At the r2SCAN+rVV10 shifted to the HSE06 gap level, C14H16CoN6O4S2 (space group P-1) shows a refractive index for 589 nm light polarised at an angle of 19° to the b-axis of 1.66, a refractive index at 589 nm at 35° to the c axis of 1.76 and a refractive index at 589 nm for light polarized at 18° to a of 1.86.
According to r2SCAN+rVV10 shifted to the HSE06 gap, C6H12N5NaO5 (space group P-1) has a refractive index for 589 nm light polarised at an angle of 24° to the b-axis of 1.48, a refractive index at 589 nm for light polarized at 37° to a of 1.75 and a refractive index at 589 nm at 46° to the c axis of 2.10.
According to r2SCAN shifted to the HSE06 gap, the rubidium holmium thulium oxide Rb3HoTm2O6 (space group C2/m) has a refractive index along c* at a wavelength of 589 nm of 1.81, a refractive index n_b at 589 nm of 1.87 and a refractive index for 589 nm light polarised parallel to the a-axis of 1.87.
According to r2SCAN+rVV10 shifted to the HSE06 gap, ZrCl4 (zirconium chloride) (space group P2/c) has a refractive index at 589 nm at 35° to the c axis of 1.91, a refractive index n_b at 589 nm of 1.94 and a refractive index at 589 nm for light polarized at 54° to a of 2.01.
According to r2SCAN+rVV10 shifted to the HSE06 gap, BaCdS2 (space group Pnma) has a refractive index for 589 nm light polarised parallel to the a-axis of 2.49, a refractive index n_b at 589 nm of 2.46 and a n (E ∥ c, λ = 589 nm) of 2.48.
At the r2SCAN+rVV10 shifted to the HSE06 gap level, the barium plutonium selenide Ba3PuSe7 (space group Imm2) shows a refractive index for 589 nm light polarised parallel to the a-axis of 2.66, a refractive index n_b at 589 nm of 2.21 and a n (E ∥ c, λ = 589 nm) of 2.66.
At the r2SCAN shifted to the HSE06 gap level, AlAs (space group P42/mnm) shows an index of refraction at 589 nm for light polarized perpendicular to the c-axis of 3.08 and a n (E ∥ c, λ = 589 nm) of 2.99. In the lab, AlAs (F-43m) shows a refractive index of 3.18 (at the band-gap energy) and a refractive index of 3 (at 827 nm, at about 1.5 eV).
According to r2SCAN+U shifted to the HSE06 gap, TlUBr4 (space group C2/c) has a n (E ∥ c, λ = 589 nm) of 1.93, a refractive index n_b at 589 nm of 2.18 and a refractive index n at 589 nm for polarisation normal to (100) of 2.21.